Computed values

crystal & symmetry & theory & remark & result \\
\hline
Y$_{6}$Sb$_{2}$Te$_{3}$S & C2/m, monoclinic & r²SCAN+rVV10 & - & unit cell volume 669.4 Å³; number of formula units Z 2; volume per atom 27.89 Å³ \\
Hg3ZnS2Te2 & P3m1 & r2SCAN meta-GGA & - & cell volume 232.1 Å³; number of atoms in the cell 8; volume per atom 29.02 Å³ \\
HgZn$_{4}$Se$_{3}$Te$_{2}$ & Imm2, orthorhombic & PET-OMat-S (machine-learned potential) & - & unit-cell volume 545.6 Å³; number of formula units Z 2 \\
La$_{4}$Te$_{7}$ & P$\bar{4}$2m, tetragonal & r²SCAN+rVV10 & - & unit cell volume 369.8 Å³; number of atoms in the cell 11; volume per atom 33.62 Å³ \\
RuNi$_{3}$Si$_{8}$ & P4/mmm, tetragonal & MACE-MPA-0 (machine-learned potential) & - & unit cell volume (Z = 1) 166.4 Å³ \\
Tl$_{2}$PtF$_{5}$ & Immm, orthorhombic & r2SCAN meta-GGA & - & unit cell volume 295.2 Å³; number of formula units Z 2 \\
RbC$_{4}$N$_{5}$ & P2$_{1}$/c, monoclinic & r2SCAN meta-GGA & - & unit-cell volume (Z = 4) 691.2 Å³ \\
OBr$_{2}$ & I4$_{1}$/amd, tetragonal & rVV10 & - & unit cell volume 548.0 Å³; number of atoms in the cell 24 \\
hcp Ti & - & r2SCAN meta-GGA & - & cell volume V 34.60 Å³; number of atoms in the cell 2; volume per atom 17.30 Å³ \\
ZnS & C222 & rVV10 & - & volume of the unit cell (12 atoms) 221.9 Å³; volume per atom 18.49 Å³ \\
Co$_{2}$Ni$_{2}$SnGe & P3m1, trigonal & DFT (PBEsol) & - & unit-cell volume 73.63 Å³; number of formula units Z 1 \\
Ba2MgO3 & P-3m1 & PBEsol+D3(BJ) & - & cell volume V (6 atoms) 98.52 Å³ \\
In$_{2}$Ga$_{2}$S$_{3}$Se$_{3}$ & C2, monoclinic & PET-OMAD-S (machine-learned potential) & - & unit-cell volume 433.0 Å³; number of formula units Z 2; volume per atom 21.65 Å³ \\
IrWO$_{4}$ & I4$_{1}$md, tetragonal & TM & doubtful & cell volume V (Z = 4) 269.6 Å³ \\
LiRuO$_{2}$F$_{2}$ & P$\bar{4}$2$_{1}$m, tetragonal & r2SCAN meta-GGA & - & conventional cell volume 126.8 Å³; number of formula units Z 2 \\
K$_{3}$Sn$_{2}$I$_{7}$ & I4/mmm, tetragonal & r2SCAN meta-GGA & - & cell volume V (24 atoms) 1151 Å³; volume per atom 47.95 Å³ \\